Computed values

AuLaBa2O6 (Fm-3m, No. 225), holes in the valence band by r²SCAN + spin-orbit coupling → Seebeck coefficient at 900 K (doping 1e+18 per cm³) 834 μV/K, Seebeck coefficient at 900 K (doping 1e+19 per cm³) 636 μV/K, Seebeck coefficient at 900 K (doping 1e+20 per cm³) 438 μV/K, Seebeck coefficient at 900 K (doping 1e+21 per cm³) 242 μV/K
4H-SiC, negative charge carriers (e⁻) by HSE06 + spin-orbit coupling → Seebeck coefficient at 900 K (doping 1e+18 per cm³) -648 μV/K, Seebeck coefficient at 900 K (doping 1e+19 per cm³) -451 μV/K, Seebeck coefficient at 900 K (doping 1e+20 per cm³) -264 μV/K, Seebeck coefficient at 900 K (doping 1e+21 per cm³) -116 μV/K
α-BeCl2 (Ibam), holes by r²SCAN + spin-orbit coupling → Seebeck coefficient at 900 K (doping 1e+18 per cm³) 816 μV/K, Seebeck coefficient at 900 K (doping 1e+19 per cm³) 618 μV/K, Seebeck coefficient at 900 K (doping 1e+20 per cm³) 419 μV/K, Seebeck coefficient at 900 K (doping 1e+21 per cm³) 223 μV/K
Sc2GeSe4 (Fd-3m, No. 227), negative charge carriers (e⁻) by HSE06 + spin-orbit coupling → Seebeck coefficient at 900 K (doping 1e+18 per cm³) -566 μV/K, Seebeck coefficient at 900 K (doping 1e+19 per cm³) -565 μV/K, Seebeck coefficient at 900 K (doping 1e+20 per cm³) -370 μV/K, Seebeck coefficient at 900 K (doping 1e+21 per cm³) -177 μV/K